Computed values

Formula, Symmetry, Functional, Nearest neighbours (Au–S) [Å], Nearest neighbours (Sn–S) [Å], Nearest neighbours (Y–S) [Å]
orthorhombic AuS3SnY, Pnma, r2SCAN meta-GGA, 2.33, 2.70, 2.71